Calculated properties

Crystal, Space group, Case, Theory, Result
NbTl₂Br₆, "P2₁/c, no. 14", -, r²SCAN+rVV10, Nb local moment 0.68 Bohr magnetons
NiSiTe, "Pca2₁, no. 29", holes, HSE06+SOC, thermoelectric power at 600 K and a carrier density of 1e+18 cm⁻³ 62 uV/K; thermoelectric power at 600 K and a carrier density of 1e+19 cm⁻³ 62 uV/K; thermoelectric power at 600 K and a carrier density of 1e+20 cm⁻³ 68 uV/K; thermoelectric power at 600 K and a carrier density of 1e+21 cm⁻³ 72 uV/K